DFT results

Al1 Ge3 Ni4 (Cm, #8) by r2SCAN, from the Fermi surface → mean plasma frequency 4.84 eV
Co2 Si2 Zr1 (Pbcm, #57) by r2SCAN, from the Fermi surface → mean plasma frequency 2.69 eV
rock-salt TiN (Fm-3m) by r2SCAN, from the Fermi surface → mean plasma frequency 7.86 eV; vs observed: plasma energy 7 eV
CsCl-type ScPd by r2SCAN, from the Fermi surface → mean plasma frequency 6.82 eV